OsO2 (space group P42/mnm), +2% biaxial strain in the (001) plane by PBEsol -> unit-cell parameter a 4.543 Å, c-axis length 3.136 Å, crystal density 11.40 g/cm3, average nearest-neighbor distance 1.969 Å, shortest Os nearest-neighbour distance 1.969 Å, maximum first-shell bond length around osmium 2.001 Å [experiment: unstrained OsO2 (rutile, P42/mnm): density = 11.4 g/cm³; unstrained OsO2 (tetragonal, P42/mnm): a = 4.51, c = 3.19 Å]
CePt2B (space group P6222) by r2SCAN -> shear modulus 36 GPa, Young modulus 101 GPa
SrHf2O4F2 (space group P2_1/c, No. 14) by r2SCAN+rVV10 -> crystal density 8.00 g/cm3, energy relative to competing phases 64 meV atom⁻¹, atomisation energy per atom 7.10 eV/atom
Al2SiCN2 (space group R3m, No. 160) by an optimally tuned hybrid -> calculated band gap 3.24 eV